DFT results

Within r2SCAN meta-GGA, NbNaKCl<sub>2</sub>Br<sub>4</sub> [Cm] (1/1 superlattice) is found to have an avg. distance from K to its 11 NNs of 3.592 angstrom and an avg. distance from Na to its 11 NNs of 3.568 angstrom.